Gd5Pb3 in P6_3/mcm | r²SCAN+rVV10 | elongation of the equilibrium shape 1 | flatness of the equilibrium shape 1.156 | share of the equilibrium shape on its main form of face 39 % | mean surface energy of the equilibrium shape 1.15 J/m² | formation energy of a 5 nm particle -0.446 eV per atom | sphericity of the equilibrium shape 0.97
Ag2Ni2O5 in Fmmm | r²SCAN+U | states at the Fermi level 0.34 per eV per atom
Cs3C14 in R-3, (0001) surface, another cut | r²SCAN+rVV10 (remark: perhaps lowered by a distortion) | surface energy 0.2 J/m²
LaRh4Ir2 in I4/mmm | r²SCAN | permittivity at 633 nm (ε1) -7.8 | permittivity at 633 nm (ε2) 28
C10F8N2 in P2_1/c | GW (G₀W₀@r²SCAN) | calculated smallest direct gap 5.741 eV
ordered ZnTe0.75Se0.25 in P-43m, selenium interstitial, defect formation energy minimized over growth conditions | r²SCAN+rVV10 with HSE06 band edges | formation energy with Fermi level in mid gap 2.14 eV
ZrSiO4(110) (I4_1/amd) grown on MgO(100) (Fm-3m) | r²SCAN+rVV10 | work of separation 0.854 J/m² | shortest distance across 2.09 Å | interface dipole 1.21 eV
Ca3Al3SbSi2O14 in P321 | r²SCAN (remark: signs depend on the cell's orientation) | piezoelectric stress coefficient (e11) -0.37 C/m² | piezoelectric stress coefficient (e14) 0.40 C/m²
SrPtGaAl2 in I4mm | r²SCAN | electrons per atom (filled shells, Al 3p) 2.2 | band centre from the Fermi level (filled shells, Al 3p) -3.35 eV
KZnSO4F in C2/c | HSE | lowest optical phonon at the zone centre (negative if imaginary) -60.76 cm⁻¹
NaRuO2 in C2/m | r²SCAN | quadrupole coupling size (Ru) 97.1 MHz | highest NQR line (Ru) 27.6 MHz | field gradient Vzz (O) -2.87 ×10²¹ V/m² | field gradient's asymmetry (O) 0.46 | quadrupole coupling size (O) 1.78 MHz | highest NQR line (O) 0.513 MHz
Ba2Zn4InSi3 in P-4m2 | r²SCAN | mean Bader charge (Ba) 1.21 e | mean Bader charge (Zn) -0.01 e | mean Bader charge (In) -0.09 e | mean Bader charge (Si) -0.77 e